Calculated properties

trigonal WMnCaO6 (space group No. 149)
functional: DFT (PBEsol)
volume: 12.2 Å³ per atom